hexagonal lithium tetrafluoroborate (P6<sub>3</sub>) by r2SCAN+rVV10 -> total magnetic moment 0.00 μB/formula unit
rhombohedral CoFe (R-3m) by DFT (PBE) -> total magnetic moment 4.19 μB/formula unit
tetragonal Ag<sub>2</sub>CoSiTe<sub>4</sub> (I-42m) by DFT (r2SCAN) (remark: another spin order may be lower) -> total magnetic moment 3.00 μB/formula unit
triclinic Sr<sub>5</sub>VSb<sub>4</sub> (P1) by DFT (r2SCAN) (remark: the magnetic order is undecided) -> total magnetic moment 0.33 μB/formula unit
monoclinic Rb<sub>2</sub>CrF<sub>6</sub> (C2/m) by r2SCAN+rVV10 (remark: the magnetic order is undecided) -> total magnetic moment 2.00 μB/formula unit
orthorhombic RuCoPtNi (Pmmm) by DFT (r2SCAN) (remark: another spin order may be lower) -> total magnetic moment 5.44 μB/formula unit
tetragonal Zn<sub>2</sub>SiS<sub>4</sub> (I-4) by DFT (PBE) -> total magnetic moment 0.00 μB/formula unit
orthorhombic NaCuHgHfO<sub>4</sub> (Pbcm) by hybrid DFT (HSE06) -> total magnetic moment 0.00 μB/formula unit
TiAgAu2P5 (P21/m) by r2SCAN+rVV10 -> total magnetic moment 0.00 μB/formula unit
Ag2PbNpBr8 (P-1) by r2SCAN+U -> total magnetic moment 3.0 μB/formula unit
orthorhombic CdCr<sub>2</sub>Se<sub>3</sub>S (Imm2) by DFT (r2SCAN) -> total magnetic moment 6.00 μB/formula unit
zinc-blende boron phosphide (F-43m) by r2SCAN+rVV10 -> total magnetic moment 0.00 μB/formula unit